DFT results

At the DFT-r2SCAN level, Y3MgRhIr2Sn2 (Amm2, no. 38) shows an energy above hull (E_hull) of 25 meV/atom, a cohesive energy of 5.31 eV per atom, a density of states at the Fermi level of 0.49 per eV per atom, a bare Sommerfeld coefficient of 10.44 mJ/(mol K²), a volumetric mass density of 8.94 g/cm^3 and a formation energy with SOC of -0.826 eV per atom. At the DFT-r2SCAN level, Ti2Zn3Ga3 (Pmmm, no. 47) shows an energy above hull (E_hull) of 0.0 meV/atom, a cohesive energy of 3.19 eV per atom, a density of states at the Fermi level of 0.29 per eV per atom, a bare Sommerfeld coefficient of 5.44 mJ/(mol K²) and a volumetric mass density of 7.06 g/cm^3. At the PET-OMAD-S (machine-learned potential) level, YAlN2 (C2/m, no. 12) shows a lowest optical-branch frequency at the BZ center (negative for an imaginary mode) of 152.2 cm⁻¹, a mean linear thermal expansivity at 300 K of 4.760 ppm/°C, a thermodynamic Grüneisen parameter γth at 300 K of 0.824, a molar heat capacity at constant pressure and 300 K of 73.52 J/(mol K) and an entropy at 298.15 K of 67.20 J/(mol K). At the DFT-r2SCAN level, AgAuZn4 (F-43m, no. 216) shows an energy above hull (E_hull) of 45 meV/atom, a cohesive energy of 2.12 eV per atom, a density of states at the Fermi level of 0.16 per eV per atom, a bare Sommerfeld coefficient of 2.22 mJ/(mol K²), a volumetric mass density of 10.54 g/cm^3 and a formation energy with SOC of -0.094 eV per atom. According to PBEsol+DMFT, Ta2Mn3Al (Cmmm, no. 65) (-1.2% isotropic strain within the (001) plane) has a Sommerfeld coefficient γ of 33.858 mJ/(mol K²). At the DFT-r2SCAN level, Sr3Co2Ni4P6 (Immm, no. 71) shows an energy above hull (E_hull) of 10 meV/atom, a cohesive energy of 4.44 eV per atom, a density of states at the Fermi level of 0.60 per eV per atom, a bare Sommerfeld coefficient of 21.1 mJ/(mol K²) and a volumetric mass density of 5.30 g/cm^3. According to DFT-r2SCAN, La6Mg2CoNi (I4/m, no. 87) has an energy above hull (E_hull) of 80 meV/atom, a cohesive energy of 3.70 eV per atom, a density of states at the Fermi level of 1.25 per eV per atom, a bare Sommerfeld coefficient of 29.5 mJ/(mol K²) and a volumetric mass density of 5.15 g/cm^3. According to DFT-r2SCAN, HfZr5 (Cmmm, no. 65) has an energy above hull (E_hull) of 87 meV/atom, a cohesive energy of 5.73 eV per atom, a density of states at the Fermi level of 1.43 per eV per atom, a bare Sommerfeld coefficient of 20.22 mJ/(mol K²), a volumetric mass density of 7.58 g/cm^3 and a formation energy with SOC of 0.070 eV per atom. At the DFT-r2SCAN level, dicobalt boride (Co2B) (Fddd, no. 70) shows an energy above hull (E_hull) of 8 meV/atom, a cohesive energy of 5.40 eV per atom, a density of states at the Fermi level of 0.59 per eV per atom, a bare Sommerfeld coefficient of 4.20 mJ/(mol K²) and a volumetric mass density of 8.28 g/cm^3. In the lab, Co2B (I4/mcm) shows a Sommerfeld coefficient of 13.401 mJ/(mol K²) and a density of 8100 kg/m³, or 8.1 g/cm³. According to r2SCAN, quasi-harmonic to first order, at constant pressure, with the electrons' part, if any, manganese distannide (MnSn2) (I4/mcm, no. 140) has a r2SCAN isobaric heat capacity at 300 K of 76.8 J/(mol K). At the PBEsol+DMFT level, MoNi3 (Pmmn, no. 59) shows a Sommerfeld coefficient γ of 10.160 mJ/(mol K²). At the DFT-r2SCAN level, BaMg4AuZn2 (R-3m, no. 166) shows an energy above hull (E_hull) of 107 meV/atom, a cohesive energy of 2.12 eV per atom, a density of states at the Fermi level of 0.44 per eV per atom, a bare Sommerfeld coefficient of 8.32 mJ/(mol K²), a volumetric mass density of 4.83 g/cm^3 and a formation energy with SOC of -0.222 eV per atom. According to r2SCAN+U, quasi-harmonic to first order, at constant pressure, with the electrons' part, if any, FeCrO3 (R3c, no. 161) has a Cp(300 K) from r2SCAN+U of 93.0 J/(mol K). According to a learned potential, harmonic, at constant volume, without any electrons' part, on a structure that the potential relaxed and DFT didn't, Y5AlSi6O21 (C2, no. 5) has a harmonic heat capacity at 298 K by a learned potential of 548 J/(mol K). At the DFT-r2SCAN level, Cu2Cr3TiS8 (R-3m, no. 166) shows an energy above hull (E_hull) of 2 meV/atom, a cohesive energy of 4.35 eV per atom, a density of states at the Fermi level of 0.36 per eV per atom, a bare Sommerfeld coefficient of 12.0 mJ/(mol K²) and a volumetric mass density of 4.04 g/cm^3. At the PBEsol+DMFT level, HfTiZn4Al2 (P-6m2) shows a Sommerfeld coefficient γ of 18.064 mJ/(mol K²). At the DFT-r2SCAN level, CaPd4B (Pnma, no. 62) shows an energy above hull (E_hull) of 31 meV/atom, a cohesive energy of 4.67 eV per atom, a density of states at the Fermi level of 0.29 per eV per atom, a bare Sommerfeld coefficient of 4.08 mJ/(mol K²) and a volumetric mass density of 8.22 g/cm^3. At the r2SCAN+rVV10, harmonic level, Pb3TiO5 (P21/m, no. 11) shows a high-to-low edge ratio of the lowest-lying vibrational band gap at the r2SCAN level (1 if no gap opens) of 1.1, a DFT-r2SCAN zero point energy of 50.9 meV/atom and a vibrational contribution to the entropy at 298 K using the r²SCAN functional of 253.8 J/(mol K). At the DFT-r2SCAN level, Ce2NBr (P63/mmc, no. 194) shows an energy above hull (E_hull) of 3 meV/atom, a cohesive energy of 5.16 eV per atom, a density of states at the Fermi level of 0.35 per eV per atom, a bare Sommerfeld coefficient of 3.32 mJ/(mol K²) and a volumetric mass density of 7.03 g/cm^3. At the DFT-r2SCAN level, Ba2Zn6GaAl (C2/m) shows an energy above hull (E_hull) of 91 meV/atom, a cohesive energy of 2.16 eV per atom, a density of states at the Fermi level of 0.46 per eV per atom, a bare Sommerfeld coefficient of 10.7 mJ/(mol K²) and a volumetric mass density of 5.57 g/cm^3. At the DFT-r2SCAN level, Sc3AlO (Cmcm, no. 63) shows an energy above hull (E_hull) of 39 meV/atom, a cohesive energy of 5.23 eV per atom, a density of states at the Fermi level of 0.63 per eV per atom, a bare Sommerfeld coefficient of 7.45 mJ/(mol K²) and a volumetric mass density of 3.45 g/cm^3. According to PBEsol+DMFT, DyCo2BC (I4mm) has a Sommerfeld coefficient γ of 5.230 mJ/(mol K²). At the r2SCAN+rVV10 level, amorphous Sn51Zn35In14 oxide (remark: a learned potential made the glass) shows a vibrational entropy (300 K) of 2.54 k_B per atom and a zero-point energy of 64.3 meV/atom. According to DFT-r2SCAN, CaMgAg2 (R-3m, no. 166) has an energy above hull (E_hull) of 37 meV/atom, a cohesive energy of 2.61 eV per atom, a density of states at the Fermi level of 0.46 per eV per atom, a bare Sommerfeld coefficient of 4.36 mJ/(mol K²) and a volumetric mass density of 5.09 g/cm^3.